## Rb2ThTeO6 in Fm-3m
r²SCAN results
volume of the conventional unit cell (40 atoms): 615.2 Å³

## V2TaB6 in R-3m, No. 166
PBE results
volume of the conventional unit cell (hexagonal axes, Z = 3): 226.4 Å³

## Ga3Er in Pm-3m, No. 221
r²SCAN results
volume of the conventional unit cell (Z = 1): 74.28 Å³
volume per atom: 18.57 Å³

## WLi3O3H3 in R3, No. 146
vdW-DF results
volume of the conventional unit cell (hexagonal axes, Z = 3): 320.8 Å³

## CuRh4 in I4/m, No. 87
SOGGA results
volume of the conventional unit cell (Z = 2): 130.2 Å³

## trinickel tetraselenide (Ni3Se4) in R-3m, No. 166
vdW-DF2 results
volume of the conventional unit cell (hexagonal axes, Z = 3): 421.6 Å³

## RbGeF3 in R3m
r²SCAN results
volume of the conventional unit cell (hexagonal axes): 296.6 Å³
number of atoms in the cell: 15

## AlB5As6 in Amm2, No. 38
PBE+D3(BJ) results
volume of the conventional unit cell: 444.9 Å³
number of formula units Z: 2
volume per atom: 18.54 Å³

## aluminum antimonide (AlSb)
r2SCAN+SOC results
volume of the conventional unit cell (8 atoms): 236.5 Å³
volume per atom: 29.56 Å³

## Ir3TaTi4 in I4/mmm, No. 139
PET-OMat-S (machine-learned potential) results
volume of the conventional unit cell (Z = 2): 247.1 Å³
volume per atom: 15.45 Å³

## Y2PtGeRu2O12 in P312
r2SCAN+rVV10 results
volume of the conventional unit cell: 216.9 Å³
number of formula units Z: 1

## BaIn4Si3 in P4/mmm
PET-MAD-S 1.6 (machine-learned potential) results
remark: doubtful: it relaxed to a cell whose proportions differ from the given one's by over 8%
volume of the conventional unit cell: 204.6 Å³
number of atoms in the cell: 8

## YCaSe2 in P4/mmm, No. 123
PBEsol results
volume of the conventional unit cell (4 atoms): 95.29 Å³

## MnCaO4 in I41/amd, No. 141
r²SCAN results
volume of the conventional unit cell: 324.0 Å³
number of atoms in the cell: 24

## NaK5S3 in P-62m, No. 189
PBE results
volume of the conventional unit cell (Z = 1): 303.8 Å³

## Na2TeO3 in Cc
r2SCAN+rVV10 results
volume of the conventional unit cell: 348.0 Å³
number of formula units Z: 4

## Pd8CoFe2 in C2/m, No. 12
SevenNet-l3i5 (machine-learned potential) results
volume of the conventional unit cell: 317.9 Å³
number of formula units Z: 2

## ReMg3N4 in Pmn21, No. 31
r²SCAN results
volume of the conventional unit cell (Z = 2): 205.8 Å³

## RuSrO4 in I41/a, No. 88
PBE results
volume of the conventional unit cell (Z = 4): 363.4 Å³
volume per atom: 15.14 Å³

## AlB2-type niobium diboride in P6/mmm, No. 191
LDA results
volume of the conventional unit cell (Z = 1): 26.81 Å³
volume per atom: 8.937 Å³

## Co2Pt2Mo3Ta in Fmm2, No. 42
HSE12s results
volume of the conventional unit cell (32 atoms): 451.7 Å³

## indium niobate (InNbO4) in Cmmm, No. 65
SCAN+rVV10 results
volume of the conventional unit cell (12 atoms): 147.0 Å³
volume per atom: 12.25 Å³

## Ga2CuNi3Zr2 in P3m1, No. 156
r²SCAN results
volume of the conventional unit cell: 116.6 Å³
number of formula units Z: 1

## Zr3Te2Se in R32, No. 155
r2SCAN+rVV10 results
volume of the conventional unit cell (hexagonal axes): 408.2 Å³
number of formula units Z: 3
volume per atom: 22.68 Å³